{"compound": "SnSiO₄", "space_group": "C2, no. 5", "method": "GGA-PBE", "unit cell volume [Å³]": 467.1, "number of formula units Z": 4, "volume per atom [Å³]": 19.46}
{"compound": "GaAlO3", "space_group": "Cm", "method": "revPBE", "unit cell volume (Z = 4) [Å³]": 210.1, "volume per atom [Å³]": 10.51}
{"compound": "Mg2Cd3Zn3O8", "space_group": "P3m1", "method": "SevenNet-0 (machine-learned potential)", "unit cell volume [Å³]": 224.1, "number of formula units Z": 1}
{"compound": "C₆H₃N₂Cl", "space_group": "P1, no. 1", "method": "r²SCAN+D4", "unit cell volume [Å³]": 148.8, "number of formula units Z": 1}
{"compound": "CsCl-type CuBe", "method": "r²SCAN+rVV10", "unit cell volume [Å³]": 18.96, "number of atoms in the cell": 2, "volume per atom [Å³]": 9.480}
{"compound": "RaTi₅O₁₁", "space_group": "P2₁/c, no. 14", "method": "r²SCANh", "cell volume V [Å³]": 811.2, "number of formula units Z": 4}
{"compound": "Pt2IrGe", "space_group": "Fmmm", "method": "LDA", "unit cell volume [Å³]": 465.5, "number of atoms in the cell": 32, "volume per atom [Å³]": 14.55}
{"compound": "Sr₂CrRuO₆", "space_group": "P6₃mc, no. 186", "method": "r²SCAN", "cell volume (20 atoms) [Å³]": 245.8}
{"compound": "Ni₂AgSn", "space_group": "Fm3̄m, no. 225", "method": "GGA-PBEsol", "unit cell volume [Å³]": 225.6, "number of atoms in the cell": 16, "volume per atom [Å³]": 14.10}
{"compound": "Mg₃ZnSe₃S", "space_group": "Cm, no. 8", "method": "GGA-PBE", "cell volume (16 atoms) [Å³]": 401.4}
{"compound": "Ta₃Mo₂Rh", "space_group": "Cmmm, no. 65", "method": "PET-OMAD-S (machine-learned potential)", "conventional cell volume (12 atoms) [Å³]": 192.9, "volume per atom [Å³]": 16.07}
{"compound": "Sc₆AlSn", "space_group": "P4/mmm, no. 123", "method": "BEEF-vdW", "cell volume [Å³]": 177.7, "number of atoms in the cell": 8, "volume per atom [Å³]": 22.21}
{"compound": "Co₄Fe₈V₃O₁₈(PO₄)₃", "space_group": "C2, no. 5", "method": "r²SCAN+U", "volume of the unit cell [Å³]": 1114, "number of formula units Z": 2}
{"compound": "SrMg₂Sn₂", "space_group": "I4/mmm, no. 139", "method": "TM", "unit cell volume [Å³]": 273.4, "number of atoms in the cell": 10, "volume per atom [Å³]": 27.34}
{"compound": "C₁₆H₈Br₂N₂", "space_group": "Cc, no. 9", "method": "r²SCAN+rVV10", "cell volume [Å³]": 1328, "number of atoms in the cell": 112}
{"compound": "InCl", "space_group": "Pm3̄m, no. 221", "method": "r²SCAN", "cell volume [Å³]": 55.18, "number of formula units Z": 1}